{"formula": "calcite-type FeBO3", "xc": "CHGNet 0.3.0 (machine-learned potential)", "remark": "not the ground state", "cell volume (hexagonal axes) [Å³]": 279.1, "number of atoms in the cell": 30}
{"formula": "cubic Au2AgCu", "sg": "#225", "xc": "EAM (force field)", "volume of the unit cell (16 atoms) [Å³]": 253.5, "volume per atom [Å³]": 15.84}